According to WC, LiNiAl2 (Fm-3m, cubic) has a volume of the conventional unit cell (Z = 4) of 200.5 Å³.